First-principles data

BaAg2Se2 (P-3m1) by r2SCAN+rVV10 -> formation energy relative to the convex hull 18 meV/atom, cohesive energy 3.82 eV atom⁻¹, D_calc 6.48 g/cm^3
SrCa2SnSe4 (P2/m) by HSE06 -> high-frequency dielectric constant ε_∞ 6.44, real part of the refractive index 2.54, birefringence Δn 0.081, sub-bandgap reflectance 0.189, electronic polarizability 33.8 Å³ per formula unit
Sb8Se3S9 (P-1) by r2SCAN + spin-orbit coupling (remark: The undoped crystal's own electrons and holes change the coefficient by 10 μV/K or more up to 10¹⁸ per cm³ at 900 K, and the second set's often at heavier doping and lower temperature too. Those values hang on the gap, and on giving electrons and holes the same relaxation time. r2SCAN usually makes a gap too narrow. In the DFT code and without spin-orbit coupling, HSE06 gives these bands a gap of 1.68 eV) -> ratio of electrical conductivity to relaxation time along the highest-conductivity axis at 600 K without doping 9.6e-05 ×10¹⁸ per Ω m s, ratio of electrical conductivity to relaxation time along the highest-conductivity axis at 900 K without doping 0.010 ×10¹⁸ per Ω m s, electrical conductivity divided by relaxation time (undoped, second-best conducting axis, 600 K) 2.8e-05 ×10¹⁸ per Ω m s, electrical conductivity divided by relaxation time (undoped, second-best conducting axis, 900 K) 0.0028 ×10¹⁸ per Ω m s, undoped σ/τ along the least conducting axis at 600 K 7.5e-06 ×10¹⁸ per Ω m s, undoped σ/τ along the least conducting axis at 900 K 0.00076 ×10¹⁸ per Ω m s
TiTa2Mo (P4/mmm) by r2SCAN -> Ti 3d PDOS at E_F (states/eV/Ti atom) 1.37, Ta 5d PDOS at E_F (states/eV/Ta atom) 0.86, Mo 4d PDOS at E_F (states/eV/Mo atom) 0.73
Al2SiTe (I-42d) by PBE0 -> volume per atom 26.3 Å³ per atom
Tb2SiCl2 (P-3m1), N-on-Si substitution, in the growth environment that most promotes this defect by r2SCAN+rVV10 with HSE06 band edges -> formation energy with the Fermi level at midgap 1.04 eV
Na2SbAsSe4 (P1) by evGW0 -> theoretical band gap 1.97 eV
SrAgO2 (P4/mmm) by PBEsol -> volume per atom 14.5 Å³ per atom
Sr2MgBi2 (Cmc21) by HSE06 + spin-orbit coupling -> S_undoped(300 K) with DOS scattering -786 μV K⁻¹, S_undoped(600 K) with DOS scattering -387 μV K⁻¹, S_undoped(900 K) with DOS scattering -252 μV K⁻¹
Ba3Bi5 (Fdd2) by r2SCAN+rVV10 -> volume per atom 38.7 Å³ per atom
Ni5ZnSe (P4/mmm) by r2SCAN+rVV10 -> volume per atom 11.9 Å³ per atom
type-II clathrate germanium, p-type carriers by r2SCAN + spin-orbit coupling (remark: The undoped crystal's own electrons and holes change the coefficient by 10 μV/K or more up to 10¹⁸ per cm³ at 900 K, and the second set's often at heavier doping and lower temperature too. Those values hang on the gap, and on giving electrons and holes the same relaxation time. r2SCAN usually makes a gap too narrow. In the DFT code and without spin-orbit coupling, HSE06 gives these bands a gap of 1.43 eV) -> Seebeck coefficient (1e+18 cm⁻³ doping, 300 K) 551 μV K⁻¹, Seebeck coefficient (1e+19 cm⁻³ doping, 300 K) 354 μV K⁻¹, Seebeck coefficient (1e+20 cm⁻³ doping, 300 K) 174 μV K⁻¹, Seebeck coefficient (1e+21 cm⁻³ doping, 300 K) 71 μV K⁻¹